{"compound": "RbIn2GaI8", "space_group": "P-3", "method": "r2SCAN+rVV10", "average atomic basin volume of rubidium from Bader analysis [Å^3]": 36.5, "average atomic basin volume of indium from Bader analysis [Å^3]": 21.8, "average atomic basin volume of gallium from Bader analysis [Å^3]": 23.7, "average atomic basin volume of iodine from Bader analysis [Å^3]": 52.7}
{"compound": "O4Pb3", "space_group": "No. 55", "system": "(110) facet, O termination above 2 Pb", "method": "r²SCAN", "directionally averaged tensile surface stress [N/m]": 0.3}
{"compound": "Ti4PSe5", "space_group": "C2/m", "method": "r²SCAN", "unscreened free-carrier plasma energy ħω_p [eV]": 2.32, "minimum unscreened plasma energy over polarizations [eV]": 1.35, "lowest plasmon energy [eV]": 19.92, "percentage of solar radiation absorbed by an opaque slab [%]": 54, "visible light transmission (VLT) through a 10 nm film [%]": 40, "width of the photon-energy range with hyperbolic dispersion [eV]": 0.07}
{"compound": "Gd4GeI6", "space_group": "No. 15", "method": "r2SCAN+rVV10", "largest on-site spin moment (sphere-integrated) [μB]": 7.15, "average spin splitting in the highest 1 eV of occupied states [eV]": 0.003, "average spin splitting in the lowest 1 eV of unoccupied states [eV]": 0.003, "total energy of the lowest non-AM ordering minus that of the lowest AM ordering [meV per magnetic atom]": 1.4}
{"compound": "BiCa2Ge3Pd4", "space_group": "No. 115", "method": "r²SCAN", "optical reflectivity R at 450 nm [%]": 35, "optical reflectivity R at 550 nm [%]": 66, "optical reflectivity R at 633 nm [%]": 68, "optical reflectivity R at 650 nm [%]": 69}
{"compound": "C2Ni2Sr", "space_group": "No. 65", "method": "r²SCAN", "volume [Å³/atom]": 15.0}
{"compound": "Cu2HgSSiTe3", "space_group": "No. 8", "system": "Te vacancy, site 2a at 0.64 0 0.19, in the growth that favours it most", "method": "r2SCAN+rVV10 with HSE06 band edges", "formation energy (charge +2, Fermi level at VBM) [eV]": 1.89, "formation energy (charge 0, Fermi level at VBM) [eV]": 1.43, "formation energy (charge -1, Fermi level at VBM) [eV]": 2.00, "formation energy (charge -2, Fermi level at VBM) [eV]": 2.87}
{"compound": "chalcopyrite MgGeAs2(100)/cubic Ge(100) interface, coincidence cell 2", "method": "r2SCAN+rVV10", "work of separation W_sep [J m-2]": 1.45, "shortest interatomic distance across the interface [Å]": 2.46, "dipole at the interface [eV]": 0.22}